Simulation summary

At the DFT-r2SCAN level, tetragonal Sr2MgNi4Sn3 (P-4m2, no. 115) shows an interband ε2 (3 eV) of 7.0 and an interband ε2 (5 eV) of 5.6.
According to DFT-r2SCAN, orthorhombic Rh6IrPt5 (Immm, no. 71) has an interband ε2 (0.5 eV) of 160, an interband ε2 (0.75 eV) of 82, an interband ε2 (1 eV) of 59, an interband ε2 (1.25 eV) of 46, an interband ε2 (1.5 eV) of 39 and an interband ε2 (2 eV) of 26.
At the DFT-r2SCAN level, orthorhombic CaMg3Pd (Pnma, no. 62) shows an interband ε2 (3 eV) of 3.5 and an interband ε2 (5 eV) of 2.7.
At the DFT-r2SCAN level, orthorhombic LaY2Rh2 (Cmcm, no. 63) shows an interband ε2 (0.5 eV) of 46, an interband ε2 (0.75 eV) of 35, an interband ε2 (1 eV) of 26, an interband ε2 (1.25 eV) of 22, an interband ε2 (1.5 eV) of 22 and an interband ε2 (2 eV) of 19.
According to DFT-r2SCAN, monoclinic Ca2PdZn2 (C2/c, no. 15) has an interband ε2 (3 eV) of 5.6 and an interband ε2 (5 eV) of 4.1.
According to r²SCAN+rVV10, tetragonal LaAuSe (P4/nmm, no. 129) has an interband ε2 (3 eV) of 8.5 and an interband ε2 (5 eV) of 9.3.
According to DFT-r2SCAN, cubic YRu4As12 (Im-3, no. 204) has an interband ε2 (3 eV) of 21 and an interband ε2 (5 eV) of 14.
At the DFT-r2SCAN level, orthorhombic NbCuAl (Amm2, no. 38) shows an interband ε2 (3 eV) of 14 and an interband ε2 (5 eV) of 10.
According to DFT-r2SCAN, orthorhombic Ti4PtN2 (Cmcm, no. 63) has an interband ε2 (3 eV) of 13 and an interband ε2 (5 eV) of 9.6.
According to DFT-r2SCAN, filled skutterudite BaPt4Ge12 has an interband ε2 (0.5 eV) of 129, an interband ε2 (0.75 eV) of 79, an interband ε2 (1 eV) of 58, an interband ε2 (1.25 eV) of 28, an interband ε2 (1.5 eV) of 14 and an interband ε2 (2 eV) of 12.
At the DFT-r2SCAN level, orthorhombic ZrPd2Si2 (Cmc2_1, no. 36) shows an interband ε2 (0.5 eV) of 41, an interband ε2 (0.75 eV) of 55, an interband ε2 (1 eV) of 37, an interband ε2 (1.25 eV) of 26, an interband ε2 (1.5 eV) of 24 and an interband ε2 (2 eV) of 16.
At the DFT-r2SCAN level, tetragonal BaMg2Sn2 (P4/nmm, no. 129) shows an interband ε2 (3 eV) of 18 and an interband ε2 (5 eV) of 4.6.
According to DFT-r2SCAN, tetragonal Sc5Pd4Sn (P4/mmm, no. 123) has an interband ε2 (0.5 eV) of 68, an interband ε2 (0.75 eV) of 34, an interband ε2 (1 eV) of 25, an interband ε2 (1.25 eV) of 20, an interband ε2 (1.5 eV) of 15 and an interband ε2 (2 eV) of 9.6.
At the DFT-r2SCAN level, orthorhombic WPt (Pmma, no. 51) shows an interband ε2 (0.5 eV) of 41, an interband ε2 (0.75 eV) of 34, an interband ε2 (1 eV) of 32, an interband ε2 (1.25 eV) of 36, an interband ε2 (1.5 eV) of 28 and an interband ε2 (2 eV) of 24.
At the DFT-r2SCAN level, Mg3Ga4Al7 (C2/m) shows an interband ε2 (3 eV) of 16 and an interband ε2 (5 eV) of 2.7.
According to DFT-r2SCAN, monoclinic SrAu2Al3 (C2/m, no. 12) has an interband ε2 (3 eV) of 13 and an interband ε2 (5 eV) of 4.7.
According to DFT-r2SCAN, ScHfSnC (P63mc) has an interband ε2 (3 eV) of 11 and an interband ε2 (5 eV) of 9.7.
At the DFT-r2SCAN level, tetragonal BaZn2Ge2 (I4/mmm, no. 139) shows an interband ε2 (0.5 eV) of 17, an interband ε2 (0.75 eV) of 13, an interband ε2 (1 eV) of 13, an interband ε2 (1.25 eV) of 19, an interband ε2 (1.5 eV) of 24 and an interband ε2 (2 eV) of 23.
According to DFT-r2SCAN, orthorhombic LaPd6Au6 (Immm, no. 71) has an interband ε2 (3 eV) of 11 and an interband ε2 (5 eV) of 6.2.
At the DFT-r2SCAN level, rhombohedral LaMg2Au4In (R-3m, no. 166) shows an interband ε2 (0.5 eV) of 89, an interband ε2 (0.75 eV) of 53, an interband ε2 (1 eV) of 43, an interband ε2 (1.25 eV) of 29, an interband ε2 (1.5 eV) of 20 and an interband ε2 (2 eV) of 23.
At the DFT-r2SCAN level, MoPd9Zn2 (P4/mmm) shows an interband ε2 (0.5 eV) of 92, an interband ε2 (0.75 eV) of 69, an interband ε2 (1 eV) of 56, an interband ε2 (1.25 eV) of 45, an interband ε2 (1.5 eV) of 51 and an interband ε2 (2 eV) of 27.
At the DFT-r2SCAN level, Zr5Ge2Si2 (Cmce) shows an interband ε2 (0.5 eV) of 55, an interband ε2 (0.75 eV) of 31, an interband ε2 (1 eV) of 29, an interband ε2 (1.25 eV) of 26, an interband ε2 (1.5 eV) of 22 and an interband ε2 (2 eV) of 17.
At the DFT-r2SCAN level, triclinic Pd2Pt5B2 (P-1, no. 2) shows an interband ε2 (0.5 eV) of 111, an interband ε2 (0.75 eV) of 54, an interband ε2 (1 eV) of 36, an interband ε2 (1.25 eV) of 27, an interband ε2 (1.5 eV) of 22 and an interband ε2 (2 eV) of 16.
At the DFT-r2SCAN level, trigonal CaAlSi2 (P-3m1, no. 164) shows an interband ε2 (3 eV) of 18 and an interband ε2 (5 eV) of 9.1.
At the DFT-r2SCAN level, orthorhombic BaCuGa3 (Cmcm, no. 63) shows an interband ε2 (3 eV) of 13 and an interband ε2 (5 eV) of 6.1.
At the DFT-r2SCAN level, trigonal LaMgZn2Ge2 (P-3m1, no. 164) shows an interband ε2 (3 eV) of 21 and an interband ε2 (5 eV) of 9.3.
According to DFT-r2SCAN, orthorhombic AuGa (Pnma, no. 62) has an interband ε2 (0.5 eV) of 60, an interband ε2 (0.75 eV) of 47, an interband ε2 (1 eV) of 46, an interband ε2 (1.25 eV) of 43, an interband ε2 (1.5 eV) of 48 and an interband ε2 (2 eV) of 32.
According to DFT-r2SCAN, rhombohedral SrCu2Al (R3m, no. 160) has an interband ε2 (0.5 eV) of 54, an interband ε2 (0.75 eV) of 42, an interband ε2 (1 eV) of 18, an interband ε2 (1.25 eV) of 11, an interband ε2 (1.5 eV) of 9.8 and an interband ε2 (2 eV) of 7.4.
At the DFT-r2SCAN level, cubic MgZrNiZn (F-43m, no. 216) shows an interband ε2 (3 eV) of 16 and an interband ε2 (5 eV) of 8.4.
According to DFT-r2SCAN, orthorhombic Ba2NiIrIn4 (Amm2, no. 38) has an interband ε2 (0.5 eV) of 61, an interband ε2 (0.75 eV) of 44, an interband ε2 (1 eV) of 31, an interband ε2 (1.25 eV) of 25, an interband ε2 (1.5 eV) of 21 and an interband ε2 (2 eV) of 12.
According to DFT-r2SCAN, monoclinic HfIr2 (C2/m, no. 12) has an interband ε2 (3 eV) of 22 and an interband ε2 (5 eV) of 14.
According to DFT-r2SCAN, cubic ScZrPtCu (F-43m, no. 216) has an interband ε2 (3 eV) of 6.5 and an interband ε2 (5 eV) of 11.